A Mg vacancy (VMg) in La₃MgAlS₇ (P6₃, no. 173) (in the growth environment that most promotes this defect) was studied in r2SCAN with HSE06 band edges (remark: further charges may be stable), where its formation energy with the Fermi level at midgap equals -0.41 eV.
Within r2SCAN with HSE06 band edges, Ge vacancy in Cu2CdGeSe4 (Pmn21) (in the growth that favours it most) (remark: further charges may be stable) is found to have a formation energy with the Fermi level at midgap of 3.16 eV.
Within r2SCAN with HSE06 band edges, an Al-for-Mg substitution (AlMg) in MgTi₂O₂(PO₄)₂ (P2₁/c, no. 14) (in the growth environment that most promotes this defect) (remark: further charges may be stable) is found to have a formation energy with the Fermi level at midgap of -0.93 eV.
Fe in an interstitial position (Feᵢ) in tungstenite (WS₂) (P6₃/mmc, no. 194) (in the growth environment that most promotes this defect) was studied in r2SCAN+rVV10 with HSE06 band edges, where its formation energy with the Fermi level at midgap equals 2.08 eV.
Within r2SCAN with HSE06 band edges, interstitial Ru in HfO2 (Pca21) (in the growth that favours it most) (remark: further charges may be stable) is found to have a formation energy with the Fermi level at midgap of 5.14 eV.
An Al vacancy (VAl) in InAl₃P₄ (P4̄3m, no. 215) (in the growth environment that most promotes this defect) was studied in r2SCAN with HSE06 band edges, where its formation energy with the Fermi level at midgap equals 3.48 eV.
N on S's site in CuInHfS4 (Imma) (site 8h at 0 0.01 0.25, in the growth that favours it most) was studied in r2SCAN with HSE06 band edges, where its formation energy with the Fermi level at midgap equals 1.67 eV.
Within r2SCAN with HSE06 band edges, a Zn vacancy (VZn) in nowackiite (Cu₆Zn₃As₄S₁₂) (in the growth environment that most promotes this defect) (remark: further charges may be stable) is found to have a formation energy with the Fermi level at midgap of -0.13 eV.
In on Ga's site in InGa3As4 (P-43m) (in the growth that favours it most) was studied in r2SCAN+rVV10 with HSE06 band edges, where its formation energy with the Fermi level at midgap equals 0.03 eV.
A Ga vacancy (VGa) in Cu₂Ga₂Se₃S (C2, no. 5) (in the growth environment that most promotes this defect) was studied in r2SCAN with HSE06 band edges (remark: further charges may be stable), where its formation energy with the Fermi level at midgap equals 1.53 eV.
Within r2SCAN with HSE06 band edges, a Eu-for-Zn substitution (EuZn) in ZnGeAsP (Cc, no. 9) (in the growth environment that most promotes this defect) (remark: further charges may be stable) is found to have a formation energy with the Fermi level at midgap of 2.48 eV.
Within r2SCAN with HSE06 band edges, Ca on In's site in CaInF5 (C2/c) (in the growth that favours it most) (remark: further charges may be stable) is found to have a formation energy with the Fermi level at midgap of 0.61 eV.
Within r2SCAN with HSE06 band edges, a Ge-for-P substitution (GeP) in marcasite-type RuP₂ (in the growth environment that most promotes this defect) is found to have a formation energy with the Fermi level at midgap of 0.85 eV.
An Al-for-Zn substitution (AlZn) in ZnGa₂SiAs₄ (I4̄2m, no. 121) (in the growth environment that most promotes this defect) was studied in r2SCAN with HSE06 band edges, where its formation energy with the Fermi level at midgap equals 0.47 eV.
An O-for-F substitution (OF) in BaAg₂PdF₆ (C2/m, no. 12) (Wyckoff position 8j (0.08, 0.26, 0.37), chemical potential limit giving the lowest defect formation energy) was studied in r2SCAN with HSE06 band edges, where its formation energy with the Fermi level at midgap equals 1.19 eV.
O vacancy in C12H12CdCl2N2O2 (P-1) (in equilibrium with the phases into which the crystal would decompose) was studied in r2SCAN+rVV10 with HSE06 band edges, where its formation energy with the Fermi level at midgap equals 0.28 eV.
A Te vacancy (VTe) in Pb₃SnTe₄ (P4/mmm, no. 123) (1d site at (0.5, 0.5, 0.5), at the chemical potential limit giving the lowest defect formation energy) was studied in r2SCAN+rVV10 with HSE06 band edges (remark: further charges may be stable), where its formation energy with the Fermi level at midgap equals 1.70 eV.
Ga on the Si site (GaSi) in AgGaSiS₄ (I4̄, no. 82) (in the growth environment that most promotes this defect) was studied in r2SCAN with HSE06 band edges (remark: further charges may be stable), where its formation energy with the Fermi level at midgap equals -0.07 eV.
Be vacancy in BaBe2Si2O7 (Pmn21) (in the growth that favours it most) was studied in r2SCAN with HSE06 band edges (remark: further charges may be stable), where its formation energy with the Fermi level at midgap equals 0.95 eV.
Within r2SCAN with HSE06 band edges, a N-for-O substitution (NO) in Li₄Ca(BO₃)₂ (Pnnm, no. 58) (Wyckoff position 4g (0.25, 0.86, 0), chemical potential limit giving the lowest defect formation energy) is found to have a formation energy with the Fermi level at midgap of 2.01 eV.
Within r2SCAN with HSE06 band edges, N vacancy in LiBeN (P21/c) (in the growth that favours it most) is found to have a formation energy with the Fermi level at midgap of 1.00 eV.
Within r2SCAN with HSE06 band edges, a Si-for-Ge substitution (SiGe) in α-quartz GeO₂ (in the growth environment that most promotes this defect) is found to have a formation energy with the Fermi level at midgap of -0.03 eV.
A Sr-for-Ag substitution (SrAg) in AgCuZnSnSe₄ (I4̄, no. 82) (in the growth environment that most promotes this defect) was studied in r2SCAN+rVV10 with HSE06 band edges, where its formation energy with the Fermi level at midgap equals 1.63 eV.
Hg on the Cd site (HgCd) in MgHgCd₂Se₄ (I4̄2m, no. 121) (in the growth environment that most promotes this defect) was studied in r2SCAN+rVV10 with HSE06 band edges, where its formation energy with the Fermi level at midgap equals 0.08 eV.